Simulation summary

Y₃Ni₄Sn₄ in Immm; r²SCAN; Drude plasma energy ħΩ_p 3.78 eV; rms band velocity at the Fermi level 4.15 ×10⁵ m/s; product of resistivity and mean free path 14.8 ×10⁻¹⁶ Ω m²; minimum plasma energy ħω_p 2.73 eV; ωp,max 4.69 eV; resistivity scaling figure of merit ρλ for the best axis 9.16 ×10⁻¹⁶ Ω m²
Mg₂Pd₃Zn₂ in Cmmm; r²SCAN; Drude plasma energy ħΩ_p 6.24 eV; rms band velocity at the Fermi level 9.04 ×10⁵ m/s; product of resistivity and mean free path 12.6 ×10⁻¹⁶ Ω m²; minimum plasma energy ħω_p 5.61 eV; ωp,max 7.27 eV; resistivity scaling figure of merit ρλ for the best axis 11.1 ×10⁻¹⁶ Ω m²
BaCu2 in P6/mmm; r²SCAN; Drude plasma energy ħΩ_p 4.12 eV; rms band velocity at the Fermi level 6.26 ×10⁵ m/s; product of resistivity and mean free path 19.2 ×10⁻¹⁶ Ω m²; minimum plasma energy ħω_p 3.61 eV; ωp,max 4.35 eV; resistivity scaling figure of merit ρλ for the best axis 18.1 ×10⁻¹⁶ Ω m²
Ba2PdAu in P4/mmm; r²SCAN; Drude plasma energy ħΩ_p 3.99 eV; rms band velocity at the Fermi level 5.87 ×10⁵ m/s; product of resistivity and mean free path 19.7 ×10⁻¹⁶ Ω m²; minimum plasma energy ħω_p 3.70 eV; ωp,max 4.12 eV; resistivity scaling figure of merit ρλ for the best axis 18.0 ×10⁻¹⁶ Ω m²
La₂Rh₄Ga₃ in Cmce; r²SCAN; Drude plasma energy ħΩ_p 2.69 eV; rms band velocity at the Fermi level 3.60 ×10⁵ m/s; product of resistivity and mean free path 25.4 ×10⁻¹⁶ Ω m²; minimum plasma energy ħω_p 2.34 eV; ωp,max 2.91 eV; resistivity scaling figure of merit ρλ for the best axis 22.3 ×10⁻¹⁶ Ω m²
MgPd8Pt2 in C2/m; r²SCAN; Drude plasma energy ħΩ_p 4.04 eV; rms band velocity at the Fermi level 2.67 ×10⁵ m/s; product of resistivity and mean free path 10.2 ×10⁻¹⁶ Ω m²; minimum plasma energy ħω_p 3.73 eV; ωp,max 4.31 eV; resistivity scaling figure of merit ρλ for the best axis 8.90 ×10⁻¹⁶ Ω m²
AgAu₂AlTe₄ in I4̄2m; r²SCAN+rVV10; Drude plasma energy ħΩ_p 3.29 eV; rms band velocity at the Fermi level 4.65 ×10⁵ m/s; product of resistivity and mean free path 23.0 ×10⁻¹⁶ Ω m²; minimum plasma energy ħω_p 3.07 eV; ωp,max 3.40 eV; resistivity scaling figure of merit ρλ for the best axis 21.1 ×10⁻¹⁶ Ω m²
V₄CTe₅ in C2/m; r²SCAN+rVV10; Drude plasma energy ħΩ_p 1.17 eV; rms band velocity at the Fermi level 1.64 ×10⁵ m/s; product of resistivity and mean free path 68.7 ×10⁻¹⁶ Ω m²; minimum plasma energy ħω_p 0.62 eV; ωp,max 1.79 eV; resistivity scaling figure of merit ρλ for the best axis 31.9 ×10⁻¹⁶ Ω m²
V₅FeRu₄ in P4/mmm; r²SCAN; Drude plasma energy ħΩ_p 4.74 eV; rms band velocity at the Fermi level 3.27 ×10⁵ m/s; product of resistivity and mean free path 7.92 ×10⁻¹⁶ Ω m²; minimum plasma energy ħω_p 4.09 eV; ωp,max 5.04 eV; resistivity scaling figure of merit ρλ for the best axis 6.99 ×10⁻¹⁶ Ω m²
Ti5Nb2Mo4 in P-1; r²SCAN; Drude plasma energy ħΩ_p 3.83 eV; rms band velocity at the Fermi level 2.79 ×10⁵ m/s; product of resistivity and mean free path 10.5 ×10⁻¹⁶ Ω m²; minimum plasma energy ħω_p 3.58 eV; ωp,max 4.13 eV; resistivity scaling figure of merit ρλ for the best axis 8.98 ×10⁻¹⁶ Ω m²
MgHf4Te8 in R-3m; r²SCAN+rVV10; Drude plasma energy ħΩ_p 2.81 eV; rms band velocity at the Fermi level 4.86 ×10⁵ m/s; product of resistivity and mean free path 31.2 ×10⁻¹⁶ Ω m²; minimum plasma energy ħω_p 1.61 eV; ωp,max 3.25 eV; resistivity scaling figure of merit ρλ for the best axis 23.5 ×10⁻¹⁶ Ω m²
NiRh4Zn5 in P4/mmm; r²SCAN; Drude plasma energy ħΩ_p 5.79 eV; rms band velocity at the Fermi level 6.38 ×10⁵ m/s; product of resistivity and mean free path 9.83 ×10⁻¹⁶ Ω m²; minimum plasma energy ħω_p 4.47 eV; ωp,max 6.35 eV; resistivity scaling figure of merit ρλ for the best axis 7.99 ×10⁻¹⁶ Ω m²
Y3PdAg2In3 in P-62m; r²SCAN; Drude plasma energy ħΩ_p 3.73 eV; rms band velocity at the Fermi level 4.97 ×10⁵ m/s; product of resistivity and mean free path 18.5 ×10⁻¹⁶ Ω m²; minimum plasma energy ħω_p 2.75 eV; ωp,max 5.14 eV; resistivity scaling figure of merit ρλ for the best axis 9.49 ×10⁻¹⁶ Ω m²
Pd₃Au₃Zn₂ in P6̄2m; r²SCAN; Drude plasma energy ħΩ_p 6.38 eV; rms band velocity at the Fermi level 9.50 ×10⁵ m/s; product of resistivity and mean free path 11.9 ×10⁻¹⁶ Ω m²; minimum plasma energy ħω_p 6.27 eV; ωp,max 6.58 eV; resistivity scaling figure of merit ρλ for the best axis 10.5 ×10⁻¹⁶ Ω m²
Ni2PtCu2Ga2 in C2/m; r²SCAN; Drude plasma energy ħΩ_p 5.61 eV; rms band velocity at the Fermi level 5.81 ×10⁵ m/s; product of resistivity and mean free path 9.35 ×10⁻¹⁶ Ω m²; minimum plasma energy ħω_p 4.73 eV; ωp,max 6.29 eV; resistivity scaling figure of merit ρλ for the best axis 7.40 ×10⁻¹⁶ Ω m²
Ba2Mg3In in R-3m; r²SCAN; Drude plasma energy ħΩ_p 3.34 eV; rms band velocity at the Fermi level 4.13 ×10⁵ m/s; product of resistivity and mean free path 19.9 ×10⁻¹⁶ Ω m²; minimum plasma energy ħω_p 3.20 eV; ωp,max 3.61 eV; resistivity scaling figure of merit ρλ for the best axis 17.2 ×10⁻¹⁶ Ω m²
YCo₃ZnB in P6/mmm; r²SCAN; Drude plasma energy ħΩ_p 3.65 eV; rms band velocity at the Fermi level 3.27 ×10⁵ m/s; product of resistivity and mean free path 14.7 ×10⁻¹⁶ Ω m²; minimum plasma energy ħω_p 3.38 eV; ωp,max 4.14 eV; resistivity scaling figure of merit ρλ for the best axis 14.1 ×10⁻¹⁶ Ω m²
YAgAl4Ge2 in R-3m; r²SCAN; Drude plasma energy ħΩ_p 3.99 eV; rms band velocity at the Fermi level 8.23 ×10⁵ m/s; product of resistivity and mean free path 26.1 ×10⁻¹⁶ Ω m²; minimum plasma energy ħω_p 2.00 eV; ωp,max 4.68 eV; resistivity scaling figure of merit ρλ for the best axis 18.9 ×10⁻¹⁶ Ω m²
Pu₅Pb₄ in P6₃/mcm; r²SCAN; Drude plasma energy ħΩ_p 1.92 eV; rms band velocity at the Fermi level 1.83 ×10⁵ m/s; product of resistivity and mean free path 43.8 ×10⁻¹⁶ Ω m²; minimum plasma energy ħω_p 1.46 eV; ωp,max 2.60 eV; resistivity scaling figure of merit ρλ for the best axis 24.9 ×10⁻¹⁶ Ω m²
TlAgI3 in P21/m; r²SCAN+rVV10; Drude plasma energy ħΩ_p 1.84 eV; rms band velocity at the Fermi level 3.36 ×10⁵ m/s; product of resistivity and mean free path 50.5 ×10⁻¹⁶ Ω m²; minimum plasma energy ħω_p 0.69 eV; ωp,max 2.56 eV; resistivity scaling figure of merit ρλ for the best axis 26.5 ×10⁻¹⁶ Ω m²
TaV₂Rh in P4₂/mmc; r²SCAN; Drude plasma energy ħΩ_p 3.47 eV; rms band velocity at the Fermi level 3.54 ×10⁵ m/s; product of resistivity and mean free path 15.1 ×10⁻¹⁶ Ω m²; minimum plasma energy ħω_p 3.40 eV; ωp,max 3.61 eV; resistivity scaling figure of merit ρλ for the best axis 13.7 ×10⁻¹⁶ Ω m²
Nb₃SnB₂ in P6₃/mmc; r²SCAN; Drude plasma energy ħΩ_p 4.05 eV; rms band velocity at the Fermi level 5.65 ×10⁵ m/s; product of resistivity and mean free path 19.3 ×10⁻¹⁶ Ω m²; minimum plasma energy ħω_p 2.88 eV; ωp,max 4.53 eV; resistivity scaling figure of merit ρλ for the best axis 15.6 ×10⁻¹⁶ Ω m²
HfPd in Cmcm; r²SCAN; Drude plasma energy ħΩ_p 3.61 eV; rms band velocity at the Fermi level 4.03 ×10⁵ m/s; product of resistivity and mean free path 16.8 ×10⁻¹⁶ Ω m²; minimum plasma energy ħω_p 3.45 eV; ωp,max 3.84 eV; resistivity scaling figure of merit ρλ for the best axis 14.9 ×10⁻¹⁶ Ω m²
NdYb₃S₆ in P2₁/m; r²SCAN+rVV10; Drude plasma energy ħΩ_p 0.66 eV; rms band velocity at the Fermi level 0.82 ×10⁵ m/s; product of resistivity and mean free path 127 ×10⁻¹⁶ Ω m²; minimum plasma energy ħω_p 0.46 eV; ωp,max 0.77 eV; resistivity scaling figure of merit ρλ for the best axis 81.5 ×10⁻¹⁶ Ω m²
Hf₄IrCu₃ in Pmmm; r²SCAN; Drude plasma energy ħΩ_p 3.39 eV; rms band velocity at the Fermi level 2.89 ×10⁵ m/s; product of resistivity and mean free path 13.8 ×10⁻¹⁶ Ω m²; minimum plasma energy ħω_p 2.12 eV; ωp,max 4.34 eV; resistivity scaling figure of merit ρλ for the best axis 8.59 ×10⁻¹⁶ Ω m²
Sc₃PdGa₃Si₂ in P6̄2m; r²SCAN; Drude plasma energy ħΩ_p 3.11 eV; rms band velocity at the Fermi level 3.93 ×10⁵ m/s; product of resistivity and mean free path 21.3 ×10⁻¹⁶ Ω m²; minimum plasma energy ħω_p 2.64 eV; ωp,max 3.31 eV; resistivity scaling figure of merit ρλ for the best axis 19.0 ×10⁻¹⁶ Ω m²
ScFeRh₂ in P4/mmm; r²SCAN; Drude plasma energy ħΩ_p 2.97 eV; rms band velocity at the Fermi level 3.65 ×10⁵ m/s; product of resistivity and mean free path 23.2 ×10⁻¹⁶ Ω m²; minimum plasma energy ħω_p 2.93 eV; ωp,max 3.04 eV; resistivity scaling figure of merit ρλ for the best axis 19.7 ×10⁻¹⁶ Ω m²
CrTi₃S₈ in R3̄m; r²SCAN+rVV10; Drude plasma energy ħΩ_p 2.27 eV; rms band velocity at the Fermi level 3.47 ×10⁵ m/s; product of resistivity and mean free path 35.0 ×10⁻¹⁶ Ω m²; minimum plasma energy ħω_p 1.12 eV; ωp,max 2.66 eV; resistivity scaling figure of merit ρλ for the best axis 26.4 ×10⁻¹⁶ Ω m²
La₂Mg₃Ni₂Ga in Cm; r²SCAN; Drude plasma energy ħΩ_p 2.53 eV; rms band velocity at the Fermi level 3.49 ×10⁵ m/s; product of resistivity and mean free path 28.7 ×10⁻¹⁶ Ω m²; minimum plasma energy ħω_p 1.81 eV; ωp,max 3.37 eV; resistivity scaling figure of merit ρλ for the best axis 17.6 ×10⁻¹⁶ Ω m²
Sr₂Mg₃Pd₂ in C2/m; r²SCAN; Drude plasma energy ħΩ_p 4.22 eV; rms band velocity at the Fermi level 5.72 ×10⁵ m/s; product of resistivity and mean free path 17.0 ×10⁻¹⁶ Ω m²; minimum plasma energy ħω_p 3.87 eV; ωp,max 4.40 eV; resistivity scaling figure of merit ρλ for the best axis 15.5 ×10⁻¹⁶ Ω m²
V₂NiPt₆ in Fmmm; r²SCAN; Drude plasma energy ħΩ_p 4.36 eV; rms band velocity at the Fermi level 3.98 ×10⁵ m/s; product of resistivity and mean free path 11.8 ×10⁻¹⁶ Ω m²; minimum plasma energy ħω_p 3.43 eV; ωp,max 4.99 eV; resistivity scaling figure of merit ρλ for the best axis 9.45 ×10⁻¹⁶ Ω m²
Zr₅Ni₂Rh in I4/mcm; r²SCAN; Drude plasma energy ħΩ_p 2.02 eV; rms band velocity at the Fermi level 1.51 ×10⁵ m/s; product of resistivity and mean free path 20.2 ×10⁻¹⁶ Ω m²; minimum plasma energy ħω_p 1.85 eV; ωp,max 2.10 eV; resistivity scaling figure of merit ρλ for the best axis 19.1 ×10⁻¹⁶ Ω m²